Calculated properties

When IrScCaO6 (P-31c) (at 300 K) is calculated with r²SCAN, the lattice thermal conductivity is 4.6 W/(m K), the isotopically pure lattice thermal conductivity is 4.6 W/(m K), the lattice thermal conductivity in 100 nm grains is 3.1 W/(m K), the lattice thermal diffusivity is 1.9 mm²/s, the isochoric heat capacity is 2.45 MJ/(m³ K) and the heat capacity weighted anharmonic linewidth percent of frequency is 2.1.
When ReWTa2 (Fm-3m) is calculated with r²SCAN, the density is 18.49 g/cm³, the energy above competing phases is 17 meV/atom, the cohesive energy is 8.11 eV/atom and the states at Fermi level is 0.42 per eV per atom.
When CdCu2SiSe3S (Cm) is calculated with r²SCAN, the electron Frohlich coupling is 0.288, the electron polaron binding is 7.5 meV, the electron polaron mass is 0.14 m_e, the hole Frohlich coupling is 0.682 and the hole polaron binding is 18 meV.
We ran r2SCAN+rVV10 on P42/mnm TiO2(100) on P213 RuSi(100) and found that its work of separation is 0.801 J/m², its shortest distance across is 1.73 Å and its interface dipole is 0.951 eV.